First-principles data

PBEsol, harmonic gives filled skutterudite Os4LaP12 in Im-3, No. 204 (element: La) a DFT-PBEsol per-axis ⟨u²⟩^(1/2) of La at T = 298 K of 0.084 angstrom.